First-principles data

According to GGA-PBEsol, rhombohedral MnAg2SO6 (R3) has a unit-cell volume (hexagonal axes) of 330.5 Å³ and a number of atoms in the cell of 30.